DFT results

[PBEsol+DMFT] Ni3GeSe4 (Pc): max. long-lived d moment (PM state) = 0.309 μB, maximum instantaneous local moment of a d shell = 1.066 μB, effective mass enhancement = 1.851
[r²SCAN] GeIrTe (P2_1/c, no. 14): average on-site force constant of Ge = 192 N/m, average on-site force constant of Ir = 270 N/m, average on-site force constant of Te = 191 N/m
[HSE] C17H12BrF5N2 (P1, no. 1): calculated band gap = 4.54 eV
[r²SCAN with HSE06 band edges] SrCu2O2 (I4_1/amd, no. 141), Sr(Cu), in the growth that favours it most (remark: further charges may be stable): ΔEf(q = +1) with the Fermi energy at the VBM = 0.44 eV, ΔEf(q = 0) with the Fermi energy at the VBM = 3.28 eV, ΔEf(q = -1) with the Fermi energy at the VBM = 6.08 eV
[r²SCAN] LaIrAs2 (R-3m, no. 166): Bader partial charge averaged over La sites = 1.56 e, Bader partial charge averaged over Ir sites = -0.43 e, Bader partial charge averaged over As sites = -0.57 e
[r²SCAN+rVV10] Ag4HfTe4 (I-42m, no. 121): Bader partial charge averaged over Ag sites = 0.09 e, Bader partial charge averaged over Hf sites = 1.72 e, Bader partial charge averaged over Te sites = -0.52 e
[r²SCAN] GaZrSbO6 (P4_2nm, no. 102), 121Sb Mössbauer spectrum: Sb isomer shift δ (vs. InSb) = 8.36 mm/s, Sb Mössbauer quadrupole coupling constant e²qQ = 1.87 mm/s, Sb-site Vzz = -4.27 ×10²¹ V/m², asymmetry parameter η of the Sb EFG tensor = 0.12
[r²SCAN+rVV10] Y2NiO4 (I4/mmm, no. 139), on the lattice of La2NiO4: magnetization M = 0.00 Bohr magnetons per atom
[r²SCAN] La2RuC4 (Ibam, no. 72): E_f = -0.30 eV per atom
[r²SCAN] Ti2Ni2Zn (P4/mbm, no. 127): rigidity modulus = 60.9 GPa, Young's modulus E = 162 GPa, Poisson ratio = 0.33, density = 6.81 g/cm³, B = 156 GPa, universal anisotropy factor AU = 0.19
[r²SCAN] Nb12WAl3 (Pmmm, no. 47): dNN(Nb–Nb) = 2.51 Å, Nb–W nearest-neighbor distance = 2.87 Å, Nb–Al nearest-neighbor distance = 2.89 Å
[r²SCAN+rVV10] BiSn2Cl7 (C2/c, no. 15): Sn–Cl nearest-neighbor distance = 2.51 Å, Bi–Cl nearest-neighbor distance = 2.59 Å